Calculated properties

CuHFCl (R3m), sheet, 4 layers by PBE+D3(BJ) -> cleaving energy 0.91 J m-2